{"compound": "titanium iridium phosphide (Ti₆IrP₂)", "space_group": "P6̄2m, no. 189", "system": "Mössbauer signal from 193Ir nuclei", "method": "DFT-r2SCAN", "isomer shift against Ir metal (Ir) [mm/s]": 3.15}
{"compound": "magnesium cobalt boride (MgCoB)", "space_group": "P4/nmm, no. 129", "method": "DFT-r2SCAN", "nearest neighbours (Co–B) [Å]": 2.01, "nearest neighbours (Mg–Co) [Å]": 2.60}